Calculated properties

When AgNiSi2Zr in No. 119 is calculated with HSE06 hybrid DFT, the bulk modulus is 157 GPa.

We ran r2SCAN meta-GGA on hexagonal InSc3 in No. 194 and found that its bulk modulus is 68 GPa.

We ran r2SCAN meta-GGA on AlC4Sc3 in No. 71 and found that its bulk modulus is 172 GPa.

When Y3RuPt2 in P4/mmm is calculated with r2SCAN meta-GGA, the bulk modulus is 121 GPa.